Computed values

We ran MACE-MPA-0 (machine-learned potential) on rhombohedral ordered In$_{0.25}$Ga$_{0.5}$Al$_{0.25}$Sb (R3m, no. 160) and found that its volume of the conventional unit cell (hexagonal axes, 48 atoms) is 1504 Å³ and its volume per atom is 31.34 Å³.
We ran DFT (PBE) on orthorhombic Zn$_2$CdO$_3$ (zinc cadmium oxide) (Cmc2$_1$, no. 36) and found that its volume of the conventional unit cell is 327.7 Å³ and its number of formula units Z is 4.
We ran r2SCAN+rVV10 on monoclinic Na$_2$Sn$_3$I$_8$ (sodium tin iodide) (C2/m, no. 12) and found that its volume of the conventional unit cell is 1032 Å³ and its number of formula units Z is 2.
We ran rVV10 on monoclinic PtMo$_3$Te$_5$Se$_3$ (Pm, no. 6) and found that its volume of the conventional unit cell (Z = 1) is 300.1 Å³.
We ran r2SCAN+U on zircon-type holmium chromate(V) and found that its volume of the conventional unit cell is 310.8 Å³, its number of atoms in the cell is 24 and its volume per atom is 12.95 Å³.
When monoclinic Cu$_2$HgO$_4$ (copper mercury oxide) (P2$_1$/c, no. 14) is calculated with r2SCAN meta-GGA, the volume of the conventional unit cell (14 atoms) is 178.9 Å³.
When orthorhombic calcium metaborate (Ama2, no. 40) is calculated with DFT (PBE), the volume of the conventional unit cell (Z = 4) is 290.4 Å³.
We ran r2SCAN meta-GGA on monoclinic TiSi$_2$O$_6$ (C2, no. 5) and found that its volume of the conventional unit cell (Z = 2) is 257.9 Å³ and its volume per atom is 14.33 Å³.
We ran r2SCAN+rVV10 on rhombohedral Sr$_2$CuO$_2$I (R$\bar{3}$m, no. 166) and found that its volume of the conventional unit cell (hexagonal axes, 18 atoms) is 423.9 Å³ and its volume per atom is 23.55 Å³.
We ran r2SCAN meta-GGA on MoPt2-type VPt$_2$ and found that its volume of the conventional unit cell (Z = 2) is 86.41 Å³ and its volume per atom is 14.40 Å³.
We ran DFT (PBEsol) on tetragonal SnPtS$_4$ (tin platinum sulfide) (P$\bar{4}$m2, no. 115) and found that its volume of the conventional unit cell is 519.3 Å³, its number of atoms in the cell is 24 and its volume per atom is 21.64 Å³.
When monoclinic Na$_2$HgPdF$_8$ (sodium mercury palladium fluoride) (P2/m, no. 10) is calculated with r2SCAN meta-GGA, the volume of the conventional unit cell is 174.0 Å³ and the number of atoms in the cell is 12.
When cubic perovskite potassium magnesium trifluoride is calculated with DFT (PBEsol), the volume of the conventional unit cell (Z = 1) is 63.62 Å³.
When TiAl3O6 (R3) is calculated with MACE-MPA-0 (machine-learned potential), the volume of the conventional unit cell (hexagonal axes) is 275.1 Å³ and the number of atoms in the cell is 30.
We ran DFT (PBE) on CsCl-type table salt and found that its volume of the conventional unit cell (Z = 1) is 42.86 Å³.
We ran DFT (PBEsol) on KO (P-62m) and found that its volume of the conventional unit cell (12 atoms) is 213.0 Å³.